Simulation summary

HSE06+SOC predicts that free holes in Sr6ScGa(BO3)6 [R-3] (remark: The holes are so heavy that they may hop rather than move in bands, which the calculation assumes) has a Seebeck coefficient (1e+18 cm⁻³ doping, 600 K) of 856 μV K⁻¹, a Seebeck coefficient (1e+19 cm⁻³ doping, 600 K) of 657 μV K⁻¹, a Seebeck coefficient (1e+20 cm⁻³ doping, 600 K) of 459 μV K⁻¹ and a Seebeck coefficient (1e+21 cm⁻³ doping, 600 K) of 260 μV K⁻¹.

mBJ predicts that BaSrZr2O6 [Amm2] (remark: doubtful: the result may have an error that comes from the set-up or the analysis) has a conduction-band effective mass of 0.63 m_e.